First-principles data

IrO2H5Cl6 (space group C2/c) by r2SCAN+rVV10 => energy above the convex hull 0.0 meV/atom, cohesive energy 3.18 eV/atom, ρ_calc 3.35 g/cc, heat of formation with spin-orbit effects included -0.844 eV/atom
Ga5PAs3Sb (space group Imm2) by r2SCAN meta-GGA => lowest optical phonon frequency at Γ (imaginary shown as negative) 54.76 cm^-1
Pd-Cu-Au compound Pd2Cu2Au (space group C2/m) by r2SCAN meta-GGA => DOS at the Fermi level (SOC included) 0.31 per eV per atom
Fe56Co25Zr5B14 metallic glass by r2SCAN meta-GGA (remark: a learned potential made the glass; this method failed its lab check) => κph at room temperature 0.87 W m⁻¹ K⁻¹
Sr-In compound Sr11In7 (space group Fm-3m), (111)-oriented surface, top layer Sr, then In by r2SCAN meta-GGA => work function 2.93 eV
2H-VTe2 by r2SCAN+SOC => MAE per unit volume -2.27 MJ/m³, magnetocrystalline anisotropy (MCA) -1.1 meV per magnetic atom
VSbSe3 (space group Pnma) by HSE06 hybrid DFT => calculated energy gap 0.79 eV
Cs2Li2GeO4 (space group P-1) by r2SCAN meta-GGA => shear modulus 20 GPa, E 52 GPa
ThOs2B2 (thorium osmium boride) (space group Fddd) by r2SCAN meta-GGA => V/N 15.2 Å³ per atom
Hf5SnN8 (hafnium tin nitride) (space group F-43m) by HSE06 hybrid DFT => ρ_calc 10.09 g/cc, average nearest-neighbor distance 2.113 Å, cell parameter a 9.042 Å, average distance from the Hf site to its first coordination shell 2.175 Å
Sr2VN3 (strontium vanadium nitride) (space group C2/c), holes by HSE06+SOC => thermopower at 900 K for a doping level of 1e+18 cm⁻³ 737 uV/K, thermopower at 900 K for a doping level of 1e+19 cm⁻³ 539 uV/K, thermopower at 900 K for a doping level of 1e+20 cm⁻³ 342 uV/K, thermopower at 900 K for a doping level of 1e+21 cm⁻³ 153 uV/K
PdV2Te6 (palladium vanadium telluride) (space group C2/m) by rVV10 => net magnetization 0.27 μ_B/atom